Computed values

DFT (PBEsol) gives SrIr2O6 (space group P-31m) (+2.25% uniaxial strain along [0001]) a near-Fermi-level density of states (DOS, window half-width ≈ 0.2 eV) of 0.767 states/eV per atom, a spin polarisation in the vicinity of the Fermi level of 23.32 %, a highest spin magnetic moment among all atomic sites of 0.455 μB, an elastic strain energy of 0.818 meV/atom and a longitudinal stress in uniaxial tension (+) or compression (−) of 1.308 GPa.
DFT (PBEsol) predicts that monoclinic PtAuO₂ (space group P2/m) has a near-Fermi-level density of states (DOS, window half-width ≈ 0.2 eV) of 0.418 states/eV per atom.
r2SCAN meta-GGA gives CsCl-type thallium monobromide (space group Pm3̄m) a ΔE_f of -1.0 eV/atom. In the lab, TlBr (Pm-3m) shows a formation enthalpy of -173 kJ/mol (298 K).
r2SCAN with spin–orbit coupling predicts that cubic CrMnRhSi (space group F4̄3m) has a m_L(Cr) with spins along the a direction of 0.008 μB, a m_L(Mn) with spins along the a direction of 0.012 μB and a m_L(Rh) with spins along the a direction of 0.011 μB.
HSE06 hybrid DFT predicts that a substitutional calcium impurity at the gallium site complexed with a substitutional cadmium impurity at the gallium site in wurtzite gallium mononitride (space group P6₃mc) has a binding energy of the complex (> 0 is attractive) for Fermi level at the valence band maximum of 0.26 eV, a binding energy of the complex (> 0 is attractive) for Fermi level in the middle of the gap of -0.50 eV, a binding energy of the complex (> 0 is attractive) for Fermi level at the conduction band minimum of -0.50 eV and a binding energy of the complex (> 0 is attractive) for neutral pair from neutral constituents of 0.26 eV.
r2SCAN+rVV10 predicts that monoclinic CaSn₃S₄ (space group Cm) has a theoretical direct band gap of 1.33 eV.
HSE06 hybrid DFT predicts that tetragonal TaNb₂Mn₃ (space group P4/mmm) has a ΔE_f of 0.5 eV/atom.
r2SCAN meta-GGA gives monoclinic Y₂Rh₂Al (space group C2/c) a 4d-projected local density of states at the Fermi level per eV per yttrium atom of 0.50, a 4d-projected local density of states at the Fermi level per eV per rhodium atom of 0.31 and a 3p-projected local density of states at the Fermi level per eV per aluminum atom of 0.51.
r2SCAN+rVV10 predicts that KTlPdBr6 (space group C2) has a K-site V_zz of -0.68 ×10²¹ V/m², a potassium electric field gradient (EFG) asymmetry parameter of 0.34, a size of the K NMR quadrupolar coupling C_Q of 0.997 MHz, a highest-frequency K NQR line of 0.508 MHz, a Tl-site V_zz of -19.6 ×10²¹ V/m² and a thallium electric field gradient (EFG) asymmetry parameter of 0.97.
r2SCAN meta-GGA gives tetragonal La₂NiPt₃Al₄ (space group P4̄m2) (remark: elastically unstable) a theoretical density of 8.94 g/cc.
HSE06 hybrid DFT gives monoclinic CdZn₃STe₃ (space group Pm) a theoretical width of the largest electronic gap close to E_F of 1.753 eV and a theoretical HOMO-LUMO energy gap ΔE_HL of 1.753 eV.
DFT (PBEsol) predicts that V3Ru2Ir (space group C2/m) (on the lattice of V3Co2Ir) has a lowest optical-branch frequency at the BZ center (negative for an imaginary mode) of 107.3 cm^-1.